DFT results

## RbAcTiS4 in P21/m
r²SCAN+rVV10 shifted to the HSE06 gap results
direct absorption onset at α = 1 μm⁻¹: 3.45 eV
calculated absorption onset relative to the band gap: 0.22 eV
direct absorption onset at α = 10 μm⁻¹: 3.66 eV
absorption coefficient at 589 nm from direct transitions: 0.00 per μm
ideal solar cell efficiency for a 0.5 μm thick absorber with direct absorption only: 1.4 %

## GdSn3 in Pm-3m
PBEsol+SOC results
remark: not the ground state
magnetization M: 1.68 μB/atom

## HgLu2O4 in #12
DFT-r2SCAN results
hull distance: 17 meV atom⁻¹
cohesive energy (E_coh): 5.78 eV per atom
crystal density: 10.39 g/cm³
formation enthalpy with spin-orbit coupling: -2.857 eV per atom

## Ir4Ca3Si4 in #217
DFT-r2SCAN results
Ca-site Vzz: -6.92 ×10²¹ V/m²
EFG asymmetry (Ca): 0.00
modulus of the calcium nuclear quadrupole coupling e²Qq/h: 6.82 MHz
maximum calcium nuclear quadrupole resonance (NQR) frequency: 1.46 MHz
Si-site Vzz: -5.50 ×10²¹ V/m²
EFG asymmetry (Si): 0.00

## CrCuO2 in #194, temperature: 300
Boltzmann equation in the hybrid HSE06 results
mode-averaged relative phonon linewidth ⟨Γ/ω⟩ (HSE06 + BTE, 300 K): 0.58 %
HSE06 BTE fraction of phonon thermal conductivity arising from intermode tunneling at 300 K: 0.18 %

## Mg3CdZn2Se6 in Cm, neutral Mg vacancy (site 3 of 3), 36-atom cell, from the pure elements
DFT-r2SCAN results
E_f: 5.45 eV

## Hf2Si in #62
DFT-r2SCAN results
avg. Bader vol. (Hf): 16.5 Å3
avg. Bader vol. (Si): 22.6 Å3

## Pb3S2Te in #12, C2/m-type ordering
optPBE-vdW results
energy relative to the ordered C2/c structure: -8.204 meV atom⁻¹

## ZrB2(10-11) [P6/mmm]/NbAs2(10-1) [C2/m] interface, fit 2
r²SCAN+rVV10 results
work of separation: 1.77 J m⁻²
smallest cross-interface atomic separation: 2.04 Å
work function of ZrB2 minus that of NbAs2: -0.962 eV

## Sn2Zn3PtNi in #194, dilute Cu solute
DFT-r2SCAN results
remark: it replaces Zn; with a chemical potential of -0.17 eV for the replaced atom
solution energy E_sol (elemental solute reference): -0.12 eV

## TlCs2IF2 in #123
r²SCAN+rVV10 results
density of states effective mass for electrons: 0.52 m_e
effective density of states in the conduction band at 300 K: 9.4e+18 cm^-3
splitting between the lowest and second-lowest conduction bands: 1.77 eV
effective hole mass: 0.46 m_e
hole density-of-states effective mass: 0.44 m_e
Nv at 300 K: 7.3e+18 cm^-3

## Pt2CoTe6 in #12
r²SCAN+rVV10 results
Co–Te nearest-neighbor distance: 2.54 Å
Pt–Te nearest-neighbor distance: 2.67 Å

## CuPdSr2 in #160
r²SCAN+rVV10 results
single-crystal elastic constant C11: 64.7 GPa
single-crystal elastic constant C12: 30.7 GPa
single-crystal elastic constant C13: 11.0 GPa
single-crystal elastic constant C33: 34.0 GPa
single-crystal elastic constant C44: 6.0 GPa
single-crystal elastic constant C14: 2.3 GPa

## NdMn2Ge2 in I4/mmm
DFT-r2SCAN results
remark: 4f moments left out
magnetization M: 0.00 μB/atom
measured: saturation moment per atom = 1.2 μB (ThCr2Si2 type, powder, 4.2 K, at 20 kOe, Faraday method)

## LaH2Br in #166
PET-OMAD-S+D3(BJ) (machine-learned potential) results
lowest zone-center optical phonon frequency (negative if imaginary): 55.67 cm-1

## BaAg2GeSe2S2 in C2, electrons
HSE06 + spin-orbit coupling results
thermoelectric power at 600 K and a carrier density of 1e+18 cm⁻³: -495 μV/K
thermoelectric power at 600 K and a carrier density of 1e+19 cm⁻³: -302 μV/K
thermoelectric power at 600 K and a carrier density of 1e+20 cm⁻³: -135 μV/K
thermoelectric power at 600 K and a carrier density of 1e+21 cm⁻³: -57 μV/K

## CaLaIn6 in P4/mmm
DFT-r2SCAN results
reflectivity (450 nm): 73 %
reflectivity (550 nm): 78 %
reflectivity (633 nm): 78 %
reflectivity (650 nm): 78 %

## Be2Si2As3P in #5, (110) surface, terminated by a half-occupied layer of As, with Be, As and Si beneath, from the bulk band edges
DFT-r2SCAN results
E_vac − E_CBM: 3.61 eV

## InCoY2C in #123
DFT-r2SCAN results
logarithmic derivative of the magnetic moment with respect to volume: 1.25
bulk modulus: 93.8 GPa

## ZnP4 in #92, S substituting for P (SP), Wyck. 8b, frac. coords. 0.01 0.9 0.13
r²SCAN with HSE06 band edges results
PL band width W(300 K) for hole capture by the -1 state: 0.33 eV

## MgZn4SSe4 in I-4m2, +1% uniaxial strain along [001]
DFT-r2SCAN results
lowest zone-center optical phonon frequency (negative if imaginary): 49.73 cm-1

## InRu2Sc in #123
DFT-r2SCAN results
reflectance dip wavelength: 620 nm
reflectance at the dip minimum: 37 %

## AgCN in #183
optB88-vdW results
electron effective mass m*: 0.38 m_e

## Zr3HfC4 in #221
DFT-r2SCAN results
root-mean-square displacement of Hf along one axis at 298 K: 0.048 Å
root-mean-square displacement of Zr along one axis at 298 K: 0.048 Å
root-mean-square displacement of C along one axis at 298 K: 0.060 Å